Task: estimate the r2SCAN result for PbUO4 (space group Pbcm).
Answer: electron mass (along c) 14 m_e

Task: estimate the r²SCAN+rVV10 result for C8H8Br2N2OSTe (space group P-1).
Answer: electron mass (along [110]) 1.2 m_e, electron mass (at 12° from [1−10]) 8.8 m_e and electron mass (at 4° from the normal to the ab plane) 26 m_e

Task: estimate the r²SCAN+rVV10 result for K2AsH (space group Cmcm).
Answer: electron mass (along c) 0.26 m_e, electron mass (along a) 0.26 m_e and electron mass (along b) 0.46 m_e

Task: estimate the r²SCAN+rVV10 result for NaGaHfCl6 (space group P-31c).
Answer: electron mass (in the ab plane) 1.3 m_e and electron mass (along c) 1.0 m_e

Q: What does r²SCAN+U+rVV10 give for CsScCrCl6 (space group C2)?
A: The electron mass (at 6° from [101]) is 15 m_e and the electron mass (along b) is 21 m_e.

Task: estimate the r2SCAN result for AgBiCr2O8 (space group I-4).
Answer: electron mass (in the ab plane) 1.5 m_e and electron mass (along c) 13 m_e

Q: What does r2SCAN give for Nd4Cu2O7 (space group C2/m)?
A: The electron mass (along b) is 0.33 m_e, the electron mass (along c) is 0.51 m_e and the electron mass (normal to the bc plane) is 0.74 m_e.

Task: estimate the r²SCAN+rVV10 result for KNa2SbCl6 (space group R3).
Answer: electron mass (in the ab plane) 1.7 m_e and electron mass (along c) 2.8 m_e

Q: What does r2SCAN give for γ-Ca2SiO4 (space group Pnma)?
A: The electron mass (along b) is 0.57 m_e, the electron mass (along a) is 0.57 m_e and the electron mass (along c) is 0.68 m_e.

Q: What does r2SCAN give for AgTaO3 (space group R-3)?
A: The electron mass (in the ab plane) is 1.8 m_e and the electron mass (along c) is 0.43 m_e.

Task: estimate the r2SCAN result for SrAl2Cm2O7 (space group I4/mmm).
Answer: electron mass (in the ab plane) 1.3 m_e and electron mass (along c) 2.9 m_e

Q: What does r²SCAN+rVV10 give for C12H17N3O2S (space group Pc)?
A: The electron mass (at 4° from the normal to the ab plane) is 2.6 m_e, the electron mass (along b) is 5.3 m_e and the electron mass (at 4° from a) is 7.6 m_e.

Q: What does r²SCAN+rVV10 give for PdMo(NH3)4O4 (space group I41/amd)?
A: The electron mass (in the ab plane) is 0.93 m_e and the electron mass (along c) is 12 m_e.

Q: What does r2SCAN give for CuHgF3 (space group P-1)?
A: The electron mass (at 12° from [01−1]) is 4.2 m_e and the electron mass (at 19° from [011]) is 5.6 m_e.

Task: estimate the r2SCAN result for YGeF7 (space group P21).
Answer: electron mass (at 3° from [10−1]) 0.77 m_e, electron mass (along b) 0.81 m_e and electron mass (at 14° from [101]) 0.98 m_e

Task: estimate the r2SCAN result for Ca3CoN3 (space group P63/m).
Answer: electron mass (in the ab plane) 8.2 m_e and electron mass (along c) 16 m_e

Task: estimate the r2SCAN result for BaGaON (space group Pca21).
Answer: electron mass (along a) 0.74 m_e, electron mass (along c) 2.2 m_e and electron mass (along b) 26 m_e

Q: What does r²SCAN+rVV10 give for Rb2PbI2F2 (space group I4/mmm)?
A: The electron mass (in the ab plane) is 0.66 m_e and the electron mass (along c) is 1.5 m_e.

Q: What does r²SCAN+U give for Zn3Fe9(PO4)8 (space group P-1)?
A: The electron mass (at 21° from the normal to the ac plane) is 0.66 m_e, the electron mass (at 17° from [111]) is 0.68 m_e and the electron mass (at 25° from [10−1]) is 0.75 m_e.

Task: estimate the r²SCAN+rVV10 result for KNa2P (space group Pmmn).
Answer: electron mass (along c) 0.15 m_e, electron mass (along a) 0.17 m_e and electron mass (along b) 0.17 m_e

Q: What does r²SCAN+rVV10 give for Cs3Cd2GeBr9 (space group P-3m1)?
A: The electron mass (in the ab plane) is 0.26 m_e and the electron mass (along c) is 0.24 m_e.

Task: estimate the r²SCAN+rVV10 result for RbSc5Se8 (space group C2/m).
Answer: electron mass (along b) 0.67 m_e, electron mass (at 3° from a) 1.1 m_e and electron mass (at 3° from the normal to the ab plane) 2.6 m_e

Q: What does r²SCAN+rVV10 give for C15H15N3OS (space group P-1)?
A: The electron mass (at 2° from a) is 1.4 m_e, the electron mass (at 8° from [011]) is 6.5 m_e and the electron mass (at 4° from [01−1]) is 37 m_e.

Task: estimate the r²SCAN+rVV10 result for C21H44LiN3Si2 (space group P1).
Answer: electron mass (at 16° from b) 0.78 m_e, electron mass (at 8° from a) 0.95 m_e and electron mass (normal to the ab plane) 2.8 m_e